Simulation summary

r²SCANh run on Bi12In19ReO48 (C2) (remark: with spin-orbit coupling) finished: formation energy ΔEcp relative to the most competing phases = 153 meV per atom
DFT-r2SCAN run on CaPd2Zn3 (P6/mmm) finished: ratio of absorption cross-section to particle volume for a small sphere suspended in water at wavelengths of 400 to 700 nm = 30 μm²/μm³, ratio of absorption cross-section to particle volume for a small sphere suspended in water at wavelengths of 700 to 1350 nm = 3.8 μm²/μm³
r²SCAN+rVV10 run on BaAu2GeSe2S2 (C2) finished: elastic constant C44 = 12.0 GPa, elastic constant C55 = 21.9 GPa, elastic constant C66 = 12.0 GPa, elastic constant C15 = -8.0 GPa, elastic constant C25 = -4.8 GPa, elastic constant C35 = -10.6 GPa
r²SCAN+rVV10 run on SmTe3 (Cmcm), neutral Te vacancy, site 4c at 0 0.93 0.25, Te-rich finished: ΔEf = 0.6 eV
DFT-r2SCAN run on HfTaMo (Imma) finished: ε″ (interband, 3 eV) = 19, ε″ (interband, 5 eV) = 8.9
DFT-r2SCAN run on La2PtAu3Ge4 (P-4m2) finished: g(EF) = 0.43 per eV per atom
DFT-r2SCAN run on Na2MnTiS4 (P2/m) finished: spontaneous magnetization = 0.39 T, spin polarization at EF = 100 %
DFT-r2SCAN run on Y3Ni8In (R3m) finished: shear modulus G = 51.5 GPa, Young modulus = 137 GPa, Poisson's ratio = 0.33, crystallographic density Dx = 8.03 g cm⁻³, bulk modulus = 135 GPa, universal elastic anisotropy (AU) = 0.30
DFT-r2SCAN run on Hf5Sb (Cmmm), at a pressure of 0.5 GPa finished: atomic volume = 22 Å³ per atom
DFT-r2SCAN run on Cu6Se2S (C2/m) finished: lightness in the CIE L*a*b* color space = 71, colour parameter a* = -5, b* = 4, CIELAB chroma = 7
DFT-HSE06 run on monoclinic zirconia, Si_Zr finished: (+2/+4) thermodynamic transition level above the valence band edge = 0.67 eV, (+2/+4) thermodynamic transition level below the conduction band edge = 4.58 eV, (0/+2) thermodynamic transition level above the valence band edge = 1.30 eV, (0/+2) thermodynamic transition level below the conduction band edge = 3.96 eV, (-1/0) thermodynamic transition level above the valence band edge = 4.62 eV, (-1/0) thermodynamic transition level below the conduction band edge = 0.63 eV
r²SCAN+rVV10 run on K2SrCd2Se4 (C2/m) finished: atomic volume = 30 Å³ per atom
DFT-r2SCAN run on Nd3Cu4Ge4 (Immm), (001) slab, top layer Nd, then 2 Cu finished: work function φ = 2.5 eV
r²SCAN+rVV10 run on NaBaHgSb (F-43m) finished: calculated lowest direct band-gap energy E_dir = 1.298 eV
DFT-r2SCAN run on Ti3MoN4 (Pm-3m), (210) surface, ending in TiMoN2 over Ti2N2 finished: work function φ = 3.4 eV
HISS run on anticotunnite lithium sulfide, (010) slab, 9.4 Å slab finished: calculated band gap Eg = 4.5 eV
r²SCAN+rVV10 with HSE06 band edges run on fcc Co(100) on top of rhombohedral NaTmS2(10-14) (remark: this method failed a lab check: a barrier's change between two metals on one substrate; 4f levels left out) finished: Schottky barrier Φn = 0.797 eV, Schottky barrier Φp = 2.37 eV
DFT-HSE06 run on CaCu2SnSe4 (I-42m) finished: calculated band gap Eg = 1.4 eV
HSEsol run on scandium monogermanide (Cmcm) finished: calculated band gap Eg = 0.0 eV
GW (G0W0@r²SCAN) run on SrGa2Se4 (Cccm) finished: calculated band gap Eg = 3.3 eV
DFT-HSE06 run on wurtzite beryllium telluride, Li_Be finished: (-1/0) thermodynamic transition level above the valence band edge = 0.12 eV, (-1/0) thermodynamic transition level below the conduction band edge = 2.80 eV
r²SCAN shifted to the HSE06 gap run on LiCaGdS3 (C2/m) finished: n∞ = 2.32, optical dielectric constant = 5.37, n(589 nm) = 2.45, long-wavelength birefringence = 0.043, birefringence at 589 nm = 0.054, energy at which direct absorption first reaches 1 per micrometre = 2.87 eV
DFT-r2SCAN run on Ca2IrAuC (P4/mmm) finished: unscreened Drude plasma frequency ħω_p = 4.97 eV, smallest eigenvalue of the unscreened plasma frequency tensor = 2.62 eV, lowest plasmon energy ħω_pl = 7.62 eV, interband transition threshold = 0.59 eV, plasmonic FOM (−Re ε/Im ε) at 633 nm = 0.07, solar absorptance of an opaque sample = 45 %
DFT-r2SCAN run on RbNdTa2O6 (P-1) finished: crystallographic density Dx = 6.95 g cm⁻³, formation energy ΔEcp relative to the most competing phases = 104 meV per atom, electronic density of states at the Fermi level N(EF) = 0.10 per eV per atom
rev-vdW-DF2 run on calcium magnesium metasilicate diopside finished: calculated smallest direct band-gap energy Eg,dir = 5.12 eV
DFT-r2SCAN run on HfZr2N3 (P-3m1) finished: ΔEf = -1.9 eV/atom
DFT-HSE06 run on AgAsS2O8 (R-3) finished: calculated smallest direct band-gap energy Eg,dir = 5.12 eV, calculated Eg^SOC = 4.88 eV
DFT-r2SCAN run on L12 TiZn3 finished: net magnetization = 0.0 μB per atom
rMS-RPBEl run on LaInO (P4/nmm) finished: atomic volume = 24 Å³ per atom
r²SCAN+U run on BiMnInO6 (P-31c), T = 600 K finished: phonon frequency at which cumulative κ_lat reaches 50% of the total = 64 1/cm, phonon frequency at which cumulative κ_lat reaches 90% of the total = 192 1/cm
r²SCAN with HSE06 band edges run on Zn7P10 (Fdd2), O on P's site, site 16b at 0.08 0.25 0.21 finished: (-1/+1) thermodynamic transition level above the valence band edge = 1.49 eV, (-1/+1) thermodynamic transition level below the conduction band edge = 0.62 eV
r²SCAN+U run on Ba3MgW2O9 (C2) finished: bulk modulus B0 = 141 GPa